Simulation summary

[PET-OMat-S (machine-learned potential)] Zr3N2 [R3m]: unit cell volume (hexagonal axes, 15 atoms) = 220.1 Å³, volume per atom = 14.68 Å³